DFT results

Crystal & Symmetry & Functional & Remark & Result & measured \\
\hline
triclinic AgF5H & P-1 & r²SCAN+rVV10 shifted to the HSE06 gap & - & optical dielectric constant 11.4; birefringence in the long-wavelength limit 3.280; optical birefringence at 589 nm 0.529; E_onset (direct absorption, α = 1/μm) 1.80 eV; calculated blueshift of the absorption onset from the bandgap 0.05 eV & - \\
monoclinic Ba3P4Zn2 & C2/m & DFT-HSE06 & - & optical dielectric constant 9.20; n 3.03; birefringence δ 0.318; sub-bandgap reflectance 0.254; optical polarizability 40.1 Å³ per formula unit & - \\
monoclinic Ba2CuO7Si2 & C2/c & DFT-HSE06 & - & optical dielectric constant 2.98; n 1.73; birefringence δ 0.051; sub-bandgap reflectance 0.071; optical polarizability 17.1 Å³ per formula unit & - \\
orthorhombic GeS4Sc2 & Pnma & DFT-r2SCAN & - & optical dielectric constant 8.15; ionic dielectric constant 38.4; n 2.86; birefringence δ 0.172; sub-bandgap reflectance 0.232; optical polarizability 25.0 Å³ per formula unit & - \\
Sr4Al6O12Te & I-43m & DFT-r2SCAN & - & optical dielectric constant 2.92; ionic dielectric constant 5.76; n 1.71; birefringence δ 0.000; sub-bandgap reflectance 0.069; optical polarizability 38.6 Å³ per formula unit & - \\
tetragonal Bi2O9SrTa2 & I4/mmm & DFT-HSE06 & - & optical dielectric constant 5.09; n 2.26; birefringence δ 0.094; sub-bandgap reflectance 0.149; optical polarizability 25.9 Å³ per formula unit & Bi2O9SrTa2 (Cmc21): electronic permittivity 5.3, refractive index 2.25 (film, at 1064 nm) \\
tetragonal La2N6SrTa2 & I4/mmm & DFT-r2SCAN & - & optical dielectric constant 9.14; ionic dielectric constant 55.1; n 3.02; birefringence δ 0.527; sub-bandgap reflectance 0.253; optical polarizability 29.6 Å³ per formula unit & - \\
Nb4Co5As5 & I-4 & DFT-r2SCAN & - & optical dielectric constant 19.0; ionic dielectric constant 8.61; n 4.36; birefringence δ 0.019; sub-bandgap reflectance 0.393; optical polarizability 45.4 Å³ per formula unit & - \\
beta-FeNaO2 & - & PBEsol+U & - & optical dielectric constant 4.30; lowest optic-mode frequency ω_opt,min 97 cm-1; highest zone-centre vibrational frequency including the LO shift 719 cm-1; Pekar factor 1/ε∞ − 1/ε_0 0.104 & - \\
orthorhombic Ag5F2S4V & Amm2 & DFT-r2SCAN & - & optical dielectric constant 9.66; ionic dielectric constant 6.97; n 3.11; birefringence δ 0.558; sub-bandgap reflectance 0.263; optical polarizability 40.6 Å³ per formula unit & - \\
elpasolite-type F6FeH8N2Na & - & DFT-HSE06 & - & optical dielectric constant 2.13; n 1.46; birefringence δ 0.000; sub-bandgap reflectance 0.035; optical polarizability 10.1 Å³ per formula unit & - \\
ZnBeTe2 & Pmn21 & DFT-HSE06 & - & optical dielectric constant 7.03; n 2.65; birefringence δ 0.027; sub-bandgap reflectance 0.205; optical polarizability 16.1 Å³ per formula unit & - \\
monoclinic O14P5Y & C2/c & DFT-HSE06 & - & optical dielectric constant 2.50; n 1.58; birefringence δ 0.016; sub-bandgap reflectance 0.051; optical polarizability 20.5 Å³ per formula unit & - \\
monoclinic AlF4In & C2/c & DFT-HSE06 & - & optical dielectric constant 3.18; n 1.78; birefringence δ 0.277; sub-bandgap reflectance 0.079; optical polarizability 8.08 Å³ per formula unit & - \\
Sr3Gd4O9 & R3 & r²SCAN and HSE06 & - & optical dielectric constant 3.56; ionic dielectric constant 14.9; n 1.89; birefringence δ 0.017; sub-bandgap reflectance 0.094; optical polarizability 29.4 Å³ per formula unit & - \\
monoclinic Mn4O15Sr7 & P21/c & DFT-HSE06 & - & optical dielectric constant 4.40; n 2.10; birefringence δ 0.140; sub-bandgap reflectance 0.126; optical polarizability 43.2 Å³ per formula unit & - \\
triclinic Hf7O16Zr & P-1 & DFT-r2SCAN & - & optical dielectric constant 4.58; ionic dielectric constant 13.4; n 2.14; birefringence δ 0.085; sub-bandgap reflectance 0.132; optical polarizability 36.1 Å³ per formula unit & - \\
tetragonal CuF6Ta & I4/m & DFT-HSE06 & - & optical dielectric constant 2.37; n 1.54; birefringence δ 0.028; sub-bandgap reflectance 0.045; optical polarizability 9.69 Å³ per formula unit & - \\
SrO3 & Aea2 & DFT-r2SCAN & - & optical dielectric constant 2.86; ionic dielectric constant 6.08; n 1.69; birefringence δ 0.075; sub-bandgap reflectance 0.066; optical polarizability 5.20 Å³ per formula unit & - \\
monoclinic Al3BN4 & Cm & DFT-HSE06 & - & optical dielectric constant 4.38; n 2.09; birefringence δ 0.032; sub-bandgap reflectance 0.125; optical polarizability 9.39 Å³ per formula unit & - \\
Ba3AlAs3 & Cmce & r²SCAN and r²SCAN+rVV10 & - & optical dielectric constant 8.29; ionic dielectric constant 10.7; n 2.88; birefringence δ 0.142; sub-bandgap reflectance 0.235; optical polarizability 38.4 Å³ per formula unit & - \\
hexagonal CaIn2P2 & P63/mmc & DFT-HSE06 & - & optical dielectric constant 9.73; n 3.12; birefringence δ 0.104; sub-bandgap reflectance 0.265; optical polarizability 22.0 Å³ per formula unit & - \\
rhombohedral GeO4Zn2 & R-3 & DFT-r2SCAN & - & optical dielectric constant 3.30; ionic dielectric constant 4.57; n 1.82; birefringence δ 0.035; sub-bandgap reflectance 0.084; optical polarizability 9.63 Å³ per formula unit & refractive index 1.802 (hexagonal, at 589 nm, along c) \\
monoclinic Ba3Hf2MoO9 & C2/m & DFT-HSE06 & - & optical dielectric constant 4.61; n 2.15; birefringence δ 0.026; sub-bandgap reflectance 0.133; optical polarizability 27.9 Å³ per formula unit & - \\
monoclinic Cd2Mg2SeTe3 & C2 & DFT-HSE06 & - & optical dielectric constant 5.71; n 2.39; birefringence δ 0.005; sub-bandgap reflectance 0.168; optical polarizability 37.5 Å³ per formula unit & - \\
monoclinic MgO8V4 & Pm & r²SCAN+U and HSE06 & - & optical dielectric constant 5.79; ionic dielectric constant 20.8; n 2.41; birefringence δ 0.449; sub-bandgap reflectance 0.170; optical polarizability 20.2 Å³ per formula unit & - \\
rhombohedral AlCuP2S6 & R3 & r²SCAN and r²SCAN+rVV10 & - & optical dielectric constant 6.26; ionic dielectric constant 2.71; n 2.50; birefringence δ 0.631; sub-bandgap reflectance 0.184; optical polarizability 30.1 Å³ per formula unit & - \\
tetragonal Bi2CaO6 & P42/mnm & DFT-HSE06 & - & optical dielectric constant 5.24; n 2.29; birefringence δ 0.079; sub-bandgap reflectance 0.154; optical polarizability 17.8 Å³ per formula unit & - \\
spinel CdCr2Se4 & Fd-3m & HSE06+D3 & D3 may have made this false & optical dielectric constant 8.72 & electronic permittivity 11.3 (spinel, 80 K) \\
triclinic Mn3O8Te & P1 & DFT-HSE06 & - & optical dielectric constant 5.85; n 2.42; birefringence δ 0.356; sub-bandgap reflectance 0.172; optical polarizability 18.3 Å³ per formula unit & - \\
monoclinic Al2N4Sr3 & C2/c & DFT-HSE06 & - & optical dielectric constant 4.93; n 2.22; birefringence δ 0.042; sub-bandgap reflectance 0.144; optical polarizability 18.6 Å³ per formula unit & - \\
tetragonal BaFMnP & P4/nmm & DFT-HSE06 & - & optical dielectric constant 5.86; n 2.42; birefringence δ 0.529; sub-bandgap reflectance 0.173; optical polarizability 12.2 Å³ per formula unit & - \\